Simulation summary

According to DFT (PBEsol), MnCo2 (Fd-3m) has a net moment of 6.65 μB/formula unit.

At the r2SCAN meta-GGA level, tetragonal BaMgPb (P4/nmm, #129) shows a net moment of 0.00 μB/formula unit.

At the r2SCAN meta-GGA level, CaAgGe2O6 (C2/c) shows a net moment of 0.00 μB/formula unit.

At the r2SCAN meta-GGA level, tetragonal FeRhAl₂ (I4/mmm, #139) shows a net moment of 0.00 μB/formula unit.

According to r2SCAN+rVV10, orthorhombic SrCu₂O₃ (Cmmm, #65) has a net moment of 0.00 μB/formula unit.

At the r2SCAN+U level, tetragonal LiMg₂MnO₄ (P4/mmm, #123) shows a net moment of 4.0 μB/formula unit.

According to DFT (PBEsol), trigonal CaTi₄Mo₄Sn₃B₁₂ (P-3m1, #164) has a net moment of 0.00 μB/formula unit.

According to r2SCAN meta-GGA, tetragonal Ba₃₁O₃₀(OH)Cl (I4mm, #107) has a net moment of 0.00 μB/formula unit.